Computed values

| Compound | Space group | Method | Remark | Result |
|---|---|---|---|---|
| Sc3HfTiN4 | C2/m | r²SCAN | - | unit-cell volume (36 atoms) 446.6 Å³ |
| SnCuRh2 | P4/mmm | HISS+SOC | - | cell volume V (4 atoms) 57.73 Å³ |
| PdMn | P4/mmm | MACE-MPA-0 (machine-learned potential) | not the ground state; doubtful: it relaxed to a cell whose proportions differ from the given one's by over 8% | unit cell volume (Z = 1) 30.39 Å³ |
| LuAlO3 | Pnma | r²SCAN | - | cell volume 198.4 Å³; number of formula units Z 4 |
| MoYbO4Cl | C2/m | r²SCAN | - | unit cell volume 472.1 Å³; number of formula units Z 4 |
| GaBN2 | P3m1 | MACE-MPA-0 (machine-learned potential) | - | unit cell volume 103.3 Å³; number of formula units Z 3; volume per atom 8.608 Å³ |
| Zr10N12Te3 | P-3m1 | r²SCAN | - | unit-cell volume (25 atoms) 381.8 Å³ |
| CuLiS | P-6m2 | revTPSS | - | unit cell volume 46.39 Å³; number of formula units Z 1; volume per atom 15.46 Å³ |
| CaCl2-type CaBr2 | - | DFT-LDA | - | cell volume V 180.2 Å³; number of atoms in the cell 6 |
| SnZrO4 | Cmmm | PET-OMAD-S (machine-learned potential) | - | conventional cell volume 149.8 Å³; number of atoms in the cell 12 |
| Mg2InPN4 | Pmn21 | r²SCAN | - | unit cell volume 190.0 Å³; number of formula units Z 2; volume per atom 11.87 Å³ |
| AlBaSiN3 | Cc | r²SCAN | - | volume of the unit cell 305.8 Å³; number of formula units Z 4 |
| MoTi5 | Cmmm | HISS | - | conventional cell volume 201.7 Å³; number of atoms in the cell 12; volume per atom 16.80 Å³ |
| AuSnSb | F-43m | HSE | - | unit cell volume (Z = 4) 312.2 Å³ |
| β-MnB | - | r²SCAN | - | volume of the conventional unit cell (8 atoms) 66.57 Å³ |
| PdCoLa4 | P2/m | GGA-PBEsol | - | unit-cell volume 173.6 Å³; number of formula units Z 1; volume per atom 28.93 Å³ |
| Na5HCl4 | R-3m | HSE | - | unit cell volume (hexagonal axes) 633.6 Å³; number of atoms in the cell 30; volume per atom 21.12 Å³ |
| half-Heusler CoZrSb | - | GGA-PBEsol | - | unit-cell volume (12 atoms) 218.4 Å³ |
| CuTa3 | Pm-3m | PET-OMat-S (machine-learned potential) | - | cell volume (Z = 1) 67.41 Å³ |
| FeCoF4 | Cmmm | SevenNet-0 (machine-learned potential) | - | cell volume (12 atoms) 150.5 Å³; volume per atom 12.54 Å³ |
| C14H10N6 | P-1 | r²SCAN+rVV10 | - | conventional cell volume 585.0 Å³; number of atoms in the cell 60 |
| La4O5 | P-3m1 | r²SCAN | - | volume of the conventional unit cell 176.0 Å³; number of formula units Z 1 |
| AlAuPd2 | P4/mmm | MS-B86bl | - | unit cell volume (Z = 1) 59.96 Å³ |
| Al7Cu2Ca3 | C2/m | MACE-MPA-0 (machine-learned potential) | - | unit cell volume 462.6 Å³; number of formula units Z 2 |